At the r²SCAN level, F12 Ga3 Rb2 Tl1 (R-3m, no. 166) shows a cell volume V (hexagonal axes) of 849.4 Å³ and a number of atoms in the cell of 54. At the PET-MAD-S 1.6 (machine-learned potential) level, Hg2SeTe (P3m1) shows a cell volume of 130.7 Å³ and a number of atoms in the cell of 4.